Computed values

Within HSE06, Co2Cu2Ni3 (space group Cm, no. 8) (remark: doubtful: the cell isn't fully relaxed) is found to have a formation energy per atom of 0.0 eV atom⁻¹.
Within r2SCAN, Ni2MnGa (space group I4/mmm, no. 139) is found to have a Ni magnetic moment of 0.59 μ_B, a Mn magnetic moment of 3.62 μ_B and a Ga magnetic moment of -0.04 μ_B. Measurements on Ni2MnGa (L2_1, Fm-3m) find an ordered moment of 3.86 μB (for Mn). Measurements on Ni2MnGa (phase not stated) find an ordered moment of 0.36 μB (for Ni, 100 K, polarised neutron diffraction).